DFT results

ZrScNaO4 in Pmc2_1 by DFT-r2SCAN → bulk elastic modulus 121 GPa
MnVZr2 in R-3m by SevenNet-l3i5 (machine-learned potential) → bulk elastic modulus 120 GPa
Ni6NbZr in P-6m2 by DFT-r2SCAN → bulk elastic modulus 210 GPa
PdPtZn2 in I4/mmm by DFT-r2SCAN → bulk elastic modulus 179 GPa
MgPdAg2 in P4/mmm by DFT-r2SCAN → bulk elastic modulus 108 GPa
LaPt2Ga5 in Immm by DFT-r2SCAN → bulk elastic modulus 106 GPa
CeLi2Rb2O4 in C2/m by DFT-r2SCAN → bulk elastic modulus 61 GPa
langasite-type ZrGa5La3O14 by DFT-r2SCAN → bulk elastic modulus 134 GPa
GaSrF5 in C2/c by DFT-r2SCAN → bulk elastic modulus 71 GPa
magnesium gallium selenide in I-42m by DFT-PBEsol → bulk elastic modulus 39 GPa
Zn2Au3Sc in P-3m1 by DFT-r2SCAN → bulk elastic modulus 120 GPa
Pd2Bi5Ge3Sb5O30 in C2 by r2SCAN+rVV10 → bulk elastic modulus 159 GPa
GaIrCu2 in P4/mmm by DFT-r2SCAN → bulk elastic modulus 201 GPa
Ba2Ca(HPO4)2(H2PO4)2 in P21/c by DFT-r2SCAN → bulk elastic modulus 57 GPa
C16H12N4O4Zn in C2/c by r2SCAN+rVV10 → bulk elastic modulus 26 GPa
AgAu7PtPd2 in Cm by PET-OMat-S (machine-learned potential) → bulk elastic modulus 145 GPa